DFT results

compound	symmetry	theory	remark	result
CdI2-type FeI₂	-	revPBE	it relaxed far from the starting structure	magnetic moment per formula unit 4.00 μB
CsPuSe2	R-3m	r²SCAN+rVV10	-	magnetic moment 5.0 μB per formula unit
WFeSi₂	Pbam, #55	r²SCAN	-	total spin moment 0.00 μB/formula unit
CsTmO₂	R3̄m, #166	OFR2	other calculations of this phase find no net moment	net moment 2.0 μB/formula unit
AlOCl	F4̄3m, #216	GGA-PBE	-	total magnetic moment per formula unit 0.00 μB
HfZrV2S8	C2/m	HSE06+D3(BJ)	another spin order may be lower	total magnetic moment 2.00 μB/formula unit
LaCu4PO	P-3m1	r²SCAN+rVV10	-	total spin moment 0.00 μB/formula unit
FrTi₂Cl₇	P2₁/m, #11	r²SCAN+U+rVV10	-	magnetic moment per formula unit 0.00 μB
MnFeB₄	Cmmm, #65	r²SCAN	-	total magnetic moment per formula unit 0.00 Bohr magnetons
Li₃FeN₂	Ibam, #72	r²SCAN	other calculations of this phase find no net moment	magnetic moment per formula unit 1.92 μB
SrNiSb2O6	R3	GGA-PBEsol	another spin order may be lower	magnetic moment 2.0 μB per formula unit
Ag2CuNbTe4	P-42m	r²SCAN+rVV10	-	magnetic moment per formula unit 0.00 μB
Zn₃Te₂Se	Cc, #9	r²SCAN+rVV10	-	total magnetic moment per formula unit 0.00 μB
LiCaBi	F4̄3m, #216	r²SCAN	-	magnetic moment 0.00 μB per formula unit
CsKUBr6	F-43m	MS-PBEl	another spin order may be lower	magnetic moment 2.00 μB/formula unit
KV₂O₅	P4/n, #85	r²SCAN+U	-	total magnetic moment 0.00 μB per formula unit